Calculated properties

Calculations on BaCaZnBi2 (Cmc2_1, orthorhombic) with r2SCAN+rVV10 (remark: may be too low, without LO-TO splitting) yield a highest phonon frequency of 220 cm-1. With r2SCAN+rVV10, we obtain for LiMnO4·3H2O (P6_3mc, hexagonal) a highest phonon frequency of 3679 cm-1, a highest longitudinal phonon frequency at gamma of 3679 cm-1, a mean phonon frequency of 913 cm-1, a Debye temperature of the mean phonon frequency of 1752 K, a widest phonon gap of 1893 cm-1 and a zero point energy of 169.8 meV/atom. Calculations on DyCoO3 (Pnma) with r2SCAN+U yield a highest phonon frequency of 694 cm-1, a highest longitudinal phonon frequency at gamma of 694 cm-1, a mean phonon frequency of 378 cm-1, a Debye temperature of the mean phonon frequency of 725 K, a widest phonon gap of 43 cm-1 and a zero point energy of 70.2 meV/atom. With r2SCAN, we obtain for thiospinel Ni2CoS4 a highest phonon frequency of 387 cm-1, a mean phonon frequency of 246 cm-1, a Debye temperature of the mean phonon frequency of 472 K, a widest phonon gap of 0 cm-1, a zero point energy of 45.8 meV/atom and an isochoric specific heat at 298 K of 0.505 J/(g K). Calculations on Ag2In2GeO6 (C2/m) with r2SCAN yield a highest phonon frequency of 656 cm-1, a highest longitudinal phonon frequency at gamma of 656 cm-1, a mean phonon frequency of 324 cm-1, a Debye temperature of the mean phonon frequency of 621 K, a widest phonon gap of 8 cm-1 and a zero point energy of 60.2 meV/atom. Calculations on Sr6FeIr2O12 (C2/m, monoclinic) with r2SCAN+U (remark: may be too low, without LO-TO splitting) yield a highest phonon frequency of 785 cm-1. Calculations on Na3Mg(CO3)(PO4) (P21/m) with r2SCAN yield a highest phonon frequency of 1595 cm-1, a highest longitudinal phonon frequency at gamma of 1595 cm-1, a mean phonon frequency of 466 cm-1, a Debye temperature of the mean phonon frequency of 893 K, a widest phonon gap of 259 cm-1 and a zero point energy of 86.6 meV/atom. Calculations on C10H14 (P2_1/c, monoclinic) with r2SCAN+rVV10 (remark: has imaginary modes) yield a highest phonon frequency of 3167 cm-1. Calculations on Rh2TeO6 (P4_2/mnm, tetragonal) with r2SCAN (remark: has imaginary modes; may be too low, without LO-TO splitting) yield a highest phonon frequency of 772 cm-1. With r2SCAN, we obtain for SrGe2O5 (Cmce) a highest phonon frequency of 897 cm-1, a mean phonon frequency of 386 cm-1, a Debye temperature of the mean phonon frequency of 740 K, a widest phonon gap of 7 cm-1, a zero point energy of 71.7 meV/atom and an isochoric specific heat at 298 K of 0.469 J/(g K). Calculations on SrNi2P4 (Fddd) with r2SCAN yield a highest phonon frequency of 447 cm-1, a mean phonon frequency of 243 cm-1, a Debye temperature of the mean phonon frequency of 466 K, a widest phonon gap of 14 cm-1, a zero point energy of 45.2 meV/atom and an isochoric specific heat at 298 K of 0.466 J/(g K). Calculations on VSb2Se4 (C2/m, monoclinic) with r2SCAN+rVV10 yield a highest phonon frequency of 246 cm-1, a highest longitudinal phonon frequency at gamma of 246 cm-1, a mean phonon frequency of 133 cm-1, a Debye temperature of the mean phonon frequency of 256 K, a widest phonon gap of 8 cm-1 and a zero point energy of 24.8 meV/atom. With r2SCAN, we obtain for Rb2Li2GeO4 (P-1, triclinic) a highest phonon frequency of 792 cm-1, a highest longitudinal phonon frequency at gamma of 792 cm-1, a mean phonon frequency of 328 cm-1, a Debye temperature of the mean phonon frequency of 630 K, a widest phonon gap of 30 cm-1 and a zero point energy of 61.0 meV/atom. With r2SCAN+rVV10, we obtain for SrCuScTe2Se (Cmcm, orthorhombic) a highest phonon frequency of 253 cm-1, a highest longitudinal phonon frequency at gamma of 253 cm-1, a mean phonon frequency of 123 cm-1, a Debye temperature of the mean phonon frequency of 237 K, a widest phonon gap of 0 cm-1 and a zero point energy of 22.9 meV/atom. With r2SCAN+rVV10, we obtain for CsFeS2 (Immm) a highest phonon frequency of 401 cm-1, a highest longitudinal phonon frequency at gamma of 398 cm-1, a mean phonon frequency of 180 cm-1, a Debye temperature of the mean phonon frequency of 345 K, a widest phonon gap of 47 cm-1 and a zero point energy of 33.5 meV/atom. With r2SCAN, we obtain for defect chalcopyrite MnGa2S4 a highest phonon frequency of 381 cm-1, a highest longitudinal phonon frequency at gamma of 381 cm-1, a mean phonon frequency of 223 cm-1, a Debye temperature of the mean phonon frequency of 428 K, a widest phonon gap of 31 cm-1 and a zero point energy of 41.5 meV/atom. Calculations on AgZnRhF6 (P-31c, trigonal) with r2SCAN yield a highest phonon frequency of 551 cm-1, a mean phonon frequency of 262 cm-1, a Debye temperature of the mean phonon frequency of 503 K, a widest phonon gap of 63 cm-1, a zero point energy of 48.7 meV/atom and an isochoric specific heat at 298 K of 0.490 J/(g K). With r2SCAN+rVV10, we obtain for BaAg2GeSe2S2 (C2, monoclinic) a highest phonon frequency of 399 cm-1, a highest longitudinal phonon frequency at gamma of 399 cm-1, a mean phonon frequency of 146 cm-1, a Debye temperature of the mean phonon frequency of 281 K, a widest phonon gap of 77 cm-1 and a zero point energy of 27.2 meV/atom. As measured, W2C (phase not stated) has a Debye temperature of 330 K. With r2SCAN, we obtain for orthorhombic W2C a highest phonon frequency of 734 cm-1, a mean phonon frequency of 317 cm-1, a Debye temperature of the mean phonon frequency of 609 K, a widest phonon gap of 381 cm-1, a zero point energy of 59.0 meV/atom and an isochoric specific heat at 298 K of 0.155 J/(g K). Calculations on HoHO (F-43m, cubic) with r2SCAN yield a highest phonon frequency of 1231 cm-1, a highest longitudinal phonon frequency at gamma of 1231 cm-1, a mean phonon frequency of 555 cm-1, a Debye temperature of the mean phonon frequency of 1065 K, a widest phonon gap of 559 cm-1 and a zero point energy of 103.3 meV/atom. With r2SCAN, we obtain for Ta2C (Pbcn, orthorhombic) a highest phonon frequency of 720 cm-1, a mean phonon frequency of 317 cm-1, a Debye temperature of the mean phonon frequency of 608 K, a widest phonon gap of 352 cm-1, a zero point energy of 59.0 meV/atom and an isochoric specific heat at 298 K of 0.159 J/(g K). Calculations on PdSiSe3 (C2/m) with r2SCAN+rVV10 yield a highest phonon frequency of 467 cm-1, a highest longitudinal phonon frequency at gamma of 467 cm-1, a mean phonon frequency of 197 cm-1, a Debye temperature of the mean phonon frequency of 377 K, a widest phonon gap of 88 cm-1 and a zero point energy of 36.6 meV/atom. Calculations on La2GeI2 (P-3m1, trigonal) with r2SCAN+rVV10 yield a highest phonon frequency of 194 cm-1, a highest longitudinal phonon frequency at gamma of 194 cm-1, a mean phonon frequency of 99 cm-1, a Debye temperature of the mean phonon frequency of 189 K, a widest phonon gap of 0 cm-1 and a zero point energy of 18.4 meV/atom. Calculations on BiInO4 (P2/c) with r2SCAN (remark: may be too low, without LO-TO splitting) yield a highest phonon frequency of 684 cm-1.